According to r2SCAN meta-GGA, BaCuSb (P63/mmc) has a total spin moment per formula unit of 0.00 μB.

At the DFT (PBEsol) level, TiVMnCo (P4mm) shows a total spin moment per formula unit of 0.80 μB.

At the r2SCAN meta-GGA level, N$_{3}$VW (#63) shows a total spin moment per formula unit of 0.00 μB.

At the r2SCAN meta-GGA level, CoFe$_{6}$Ni (#38) (remark: another spin order may be lower) shows a total spin moment per formula unit of 18.72 μB.

According to DFT (PBEsol), Co2Pd3Ni2 (R3m) (remark: another spin order may be lower) has a total spin moment per formula unit of 5.88 μB.

At the r2SCAN meta-GGA level, NaPuF₄ (P3, #143) (remark: the magnetic order is undecided) shows a total spin moment per formula unit of 5.00 μB.

At the HSE06 hybrid DFT level, MnPtP (P4/nmm) (remark: another spin order may be lower) shows a total spin moment per formula unit of 3.89 μB.

At the r2SCAN+U level, K2NaCrF6 (Fm-3m) shows a total spin moment per formula unit of 3.0 μB.